{"formula": "tetragonal Ba₃NiO₄", "sg": "P4₂/mmc", "xc": "DFT-HSE06", "frequency of the highest optical mode at Γ calculated with the HSE06 hybrid functional, neglecting LO–TO splitting [cm^-1]": 551, "dS/dΩ of the strongest Raman line with ω > 50 cm⁻¹ (HSE06) [10⁻⁹ per cm and steradian]": 118.9, "total Raman scattering efficiency above 50 cm⁻¹ (HSE06, LO modes excluded) [10⁻⁹ per cm and steradian]": 202.5, "integrated intensity of the strongest Raman mode normalized to the total spectral area, calculated with HSE06 [%]": 59, "HSE06 Raman shift of the most intense line [cm^-1]": 514}
{"formula": "pyrite-type OsSe₂", "xc": "DFT-HSE06", "frequency of the highest optical mode at Γ calculated with the HSE06 hybrid functional, neglecting LO–TO splitting [cm^-1]": 281, "integrated molar absorption coefficient of the strongest IR line at the HSE06 level [km/mol per formula unit]": 540, "total IR intensity per unit volume (HSE06) [km/mol per Å³]": 14.16, "strongest IR line intensity normalized to the sum of all IR intensities, calculated with HSE06 [%]": 73, "HSE06 frequency of the most intense IR mode [cm^-1]": 267}